At the r2SCAN+rVV10 level, monoclinic HfCsHTe₂ [P2₁/m] shows a nearest neighbours (Hf–H) of 1.86 Å, a nearest neighbours (Cs–H) of 2.83 Å and a nearest neighbours (Hf–Te) of 2.84 Å.
According to r2SCAN, orthorhombic InSc₃S [Pnma] has a nearest neighbours (Sc–S) of 2.50 Å and a nearest neighbours (Sc–In) of 3.03 Å.